Calculated properties

SCAN+rVV10 gives AuSH (P-1) a unit-cell volume of 114.0 Å³ and a number of formula units Z of 2.
DFT-r2SCAN predicts that Bi2FeO6 (bismuth iron oxide) (P321, No. 150) has a cell volume of 349.9 Å³, a number of atoms in the cell of 27 and a volume per atom of 12.96 Å³.
DFT-r2SCAN gives BiNiO2F (Cc, No. 9) a cell volume of 255.2 Å³, a number of formula units Z of 4 and a volume per atom of 12.76 Å³.
MACE-MPA-0 (machine-learned potential) predicts that Ti2TaC2Si (P63mc, No. 186) has a unit cell volume of 146.4 Å³ and a number of atoms in the cell of 12.
DFT-r2SCAN gives NaScSTe (Cc, No. 9) a cell volume (16 atoms) of 412.8 Å³ and a volume per atom of 25.80 Å³.
r2SCAN+rVV10 predicts that Sc3As2Se (P-3m1, No. 164) has a unit cell volume (Z = 1) of 121.9 Å³ and a volume per atom of 20.31 Å³.
DFT-HSE06 gives the W-Ta-Mo-Al compound W3TaMo2Al2 (Pmm2, No. 25) a volume of the conventional unit cell (Z = 1) of 123.6 Å³.
DFT-PBEsol gives silicon dicarbide (SiC2) (P-3m1, No. 164) a unit cell volume of 54.55 Å³, a number of formula units Z of 2 and a volume per atom of 9.091 Å³.